Calculated properties

Compound	Symmetry	Method	Remark	Total magnetic moment [μB per formula unit]
Na3TbHfO5	P-1	r2SCAN	4f moments left out	0.00
Tl₂Ti₂F₉	No. 1	r2SCAN+U	-	1.00
Sn₅Se₇	No. 12	PBEsol	-	0.00
SrCaSe₂S₂	No. 5	HSE06+D3	-	0.00
CdCuAl4O8	F-43m	PBE	another spin order may be lower	1.00
ScMgNi5	R3m	r2SCAN	-	1.24
Mn₂Pt₆Ni	No. 69	HSEsol	not the ground state	10.74
Rh₇Ni₂	No. 162	v2-sregTM	other calculations of this phase find no net moment	2.82
Sr₂Sb₂O₂Se₃	No. 15	r2SCAN	-	0.00
Au₃VO₄	No. 15	PBE+U	-	0.00
BaFeCoAs₂	No. 119	r2SCAN	-	0.00
La₂YMoO₆	No. 1	r2SCAN	not the ground state	3.0
SrAl2O4	P6322	r2SCAN+U	-	0.00
Cr₅AlSi₄	No. 123	r2SCAN	another spin order may be lower	10.28
CaV3O7	Pnma	r2SCAN	-	0.00
YMo₂N₃	No. 193	r2SCAN	-	0.00
Ni₅Mn₄Al₆Ge₃O₂₄	No. 12	r2SCAN	-	0.00
TiNbN2	P-6m2	WC	-	0.00
PbBiO₂I	No. 63	HSE06	-	0.00
CaHgO₂	No. 166	r2SCAN	-	0.00
KAlV₃O₈	No. 8	PBE+U	-	3.00
La₄IrO₇	No. 12	r2SCAN	-	0.33
TiRe₂O₆	No. 162	r2SCAN	-	0.00
ThSbN	No. 63	r2SCAN	-	0.00
B20 CoSi	P213	HSEsol	-	0.00
cubic perovskite KMnF₃	-	HSE06	in its own antiferromagnetic order	0.00
CsRuP₂O₇	No. 5	r2SCAN	-	1.00
K2MgH4	I4/mmm	r2SCAN	-	0.00
YNb₉	No. 129	PBE	-	0.00
Na₄Cr₆TlO₁₂	No. 2	r2SCAN	another spin order may be lower	17.00
Ni₄Cu₃Al₉	No. 221	r2SCAN	-	0.00
Nb₂Rh₂B₃	No. 194	r2SCAN	the magnetic order is undecided	0.58